Calculated properties

Compound  Symmetry  System  Method  Remark  Result
monoclinic Cu2Ga2Se3S  C2, no. 5  -  DFT (r2SCAN)  -  elastic constant (C46) -0.4 GPa
orthorhombic intermetallic RhPd14Zn  Amm2, no. 38  -  DFT (r2SCAN)  -  mean Bader charge (Rh) 0.03 e; mean Bader charge (Pd) -0.04 e; mean Bader charge (Zn) 0.59 e
orthorhombic intermetallic V2Ru2Ga (010) surface  Cmcm, no. 63  10.6 Å film  HISS  -  calculated band gap 0.00 eV
FeRhCu4  Amm2  -  MACE-MPA-0 (machine-learned potential)  without LO-TO splitting  highest zone-center phonon 231 cm⁻¹